Calculated properties

## Cs3RbBr2I2 (I4mm)
DFT (PBEsol) results
unit-cell volume: 656.7 Å³
number of formula units Z: 2
volume per atom: 41.04 Å³

## SrAg₂GeS₃Se (P2, #3)
r2SCAN meta-GGA results
unit-cell volume: 375.0 Å³
number of formula units Z: 2

## ScAgTe₂ (scandium silver telluride) (R3m, #160)
PET-OMAD-S+D3(BJ) (machine-learned potential) results
unit-cell volume (hexagonal axes): 321.9 Å³
number of atoms in the cell: 12

## orthorhombic Cu₂ZnGeS₄
DFT (PBEsol) results
unit-cell volume: 292.8 Å³
number of atoms in the cell: 16

## Sm3Er3Tl2 (Im-3m)
r2SCAN meta-GGA results
unit-cell volume: 917.4 Å³
number of formula units Z: 4
volume per atom: 28.67 Å³

## BaPbCdO₂Cl₂ (Cm, #8)
DFT (PBEsol) results
unit-cell volume: 313.2 Å³
number of formula units Z: 2

## In₂GaAsN₄ (I4̄, #82)
DFT (PBEsol) results
unit-cell volume: 229.5 Å³
number of formula units Z: 2
volume per atom: 14.35 Å³

## HfZr6In (Amm2)
r2SCAN meta-GGA results
unit-cell volume (Z = 6): 1098 Å³

## intermetallic ScRhPtAu (Pmmm, #47)
r2SCAN+SOC results
unit-cell volume (4 atoms): 63.59 Å³

## CsRbH₂Cl₄ (I422, #97)
WC results
unit-cell volume: 448.6 Å³
number of formula units Z: 2

## HfZrCuNiSn₄ (Pmm2, #25)
MACE-MPA-0 (machine-learned potential) results
unit-cell volume (8 atoms): 158.6 Å³

## ScPb₂TaO₆ (scandium lead tantalum oxide) (Amm2, #38)
DFT (PBEsol) results
unit-cell volume (20 atoms): 272.0 Å³

## Al₃₅Si₂Sb₃₅ (P31m, #157)
r2SCAN+rVV10 results
unit-cell volume: 2087 Å³
number of formula units Z: 1
volume per atom: 28.98 Å³

## Ce2Ni4InSi3 (P-4m2)
DFT (PBEsol) results
unit-cell volume (10 atoms): 158.7 Å³
volume per atom: 15.87 Å³

## LiBiO₃ (lithium bismuth oxide) (R3̄, #148)
DFT (PBE) results
unit-cell volume (hexagonal axes, Z = 6): 391.5 Å³

## In₂BiO₂ (indium bismuth oxide) (Fmmm, #69)
DFT-LDA results
unit-cell volume (20 atoms): 367.5 Å³

## cubic BaTiO₃ (Pm3̄m, #221)
DFT (PBEsol) results
unit-cell volume: 63.86 Å³
number of atoms in the cell: 5

## NaAgLi₂Se₂ (sodium silver lithium selenide) (P4̄m2, #115)
DFT (PBE) results
unit-cell volume: 129.3 Å³
number of atoms in the cell: 6

## Mn₆GeSn (Pm3̄, #200)
DFT (PBEsol) results
unit-cell volume (8 atoms): 96.71 Å³

## montroydite (HgO) (Pnma, #62)
PBE+D3(BJ) results
unit-cell volume: 135.5 Å³
number of formula units Z: 4

## Cd₃HgSSe₃ (Pm, #6)
HISS results
unit-cell volume: 221.5 Å³
number of formula units Z: 1

## intermetallic Ti₂Ag (I4/mmm, #139)
EAM (force field) results
unit-cell volume: 107.4 Å³
number of formula units Z: 2

## Cs₃NaS₄ (cesium sodium sulfide) (Immm, #71)
HSE06 hybrid DFT results
unit-cell volume: 565.1 Å³
number of formula units Z: 2

## Mg3Al2P4 (C2/c)
r2SCAN meta-GGA results
unit-cell volume (36 atoms): 713.3 Å³

## CeRh₃C (cerium rhodium carbide) (Pm3̄m, #221)
r2SCAN meta-GGA results
unit-cell volume (5 atoms): 74.20 Å³
volume per atom: 14.84 Å³

## Al3B3As4Sb2 (P3m1)
PET-OMat-S (machine-learned potential) results
unit-cell volume (Z = 1): 244.4 Å³

## K₂Sc₈S₉ (potassium scandium sulfide) (P6₃/mmc, #194)
r2SCAN+rVV10 results
unit-cell volume (Z = 2): 768.7 Å³

## Sb₃S₃O (P6₃/m, #176)
MACE-MPA-0 (machine-learned potential) results
unit-cell volume: 356.0 Å³
number of atoms in the cell: 14
volume per atom: 25.43 Å³

## alpha-PbO2-type GeO₂ (Pbcn, #60)
MS-B86bl results
unit-cell volume (12 atoms): 112.2 Å³
volume per atom: 9.352 Å³

## KFeNiAs2 (I-4m2)
r2SCAN meta-GGA results
unit-cell volume (Z = 2): 207.3 Å³

## Mg₃Sb₂O₈ (R3̄m, #166)
DFT (PBEsol) results
unit-cell volume (hexagonal axes, Z = 3): 466.9 Å³
volume per atom: 11.97 Å³

## TaNbC₂ (tantalum niobium carbide) (R3̄m, #166)
PET-OMat-S (machine-learned potential) results
unit-cell volume (hexagonal axes, 12 atoms): 136.0 Å³